{"formula": "Sn2Se3", "sg": "R-3c", "xc": "PBEsol", "volume of the unit cell (hexagonal axes) [Å³]": 821.8, "number of formula units Z": 6}
{"formula": "chalcopyrite CuInSe2", "xc": "r²SCAN", "unit cell volume (Z = 4) [Å³]": 393.3}
{"formula": "Ti3Pd4", "sg": "I4/mmm", "xc": "PET-OMAD-S (machine-learned potential)", "unit cell volume [Å³]": 212.0, "number of formula units Z": 2, "volume per atom [Å³]": 15.15}
{"formula": "TiGe", "sg": "F-43m", "xc": "r²SCAN", "conventional cell volume (8 atoms) [Å³]": 197.5}
{"formula": "AgLuO2", "sg": "I4_1/amd", "xc": "PBE", "conventional cell volume (16 atoms) [Å³]": 226.4}
{"formula": "GaP", "xc": "revPBE", "conventional cell volume (8 atoms) [Å³]": 170.3}
{"formula": "B1 SiC", "xc": "LDA", "unit cell volume (Z = 4) [Å³]": 64.91}
{"formula": "TiCoAgAl", "sg": "P4mm", "xc": "r²SCAN", "cell volume V [Å³]": 56.97, "number of atoms in the cell": 4}
{"formula": "NaSrSb", "sg": "P-62m", "xc": "r2SCAN+rVV10", "cell volume (Z = 3) [Å³]": 283.1, "volume per atom [Å³]": 31.46}
{"formula": "RuIn2", "sg": "Fm-3m", "xc": "PBE", "unit-cell volume (12 atoms) [Å³]": 260.9}
{"formula": "GeSi4C5", "sg": "P3m1", "xc": "GFN1-xTB (tight binding)", "unit-cell volume [Å³]": 114.8, "number of atoms in the cell": 10}
{"formula": "KSn2F5", "sg": "P3", "xc": "r²SCAN", "cell volume [Å³]": 444.0, "number of formula units Z": 3}